First-principles data

With r2SCAN+rVV10, we obtain for C12H11BrN2O [P-1] an electric field gradient V$_{zz}$ at O of -13.9 ×10²¹ V/m², a (V$_{xx}$ − V$_{yy}$)/V$_{zz}$ at the O site of 0.43, an O quadrupolar coupling constant C$_Q$ (absolute value) of 8.62 MHz, a highest zero-field quadrupole resonance frequency of the O nuclei of 2.50 MHz, an electric field gradient V$_{zz}$ at Br of 73.1 ×10²¹ V/m² and a (V$_{xx}$ − V$_{yy}$)/V$_{zz}$ at the Br site of 0.09.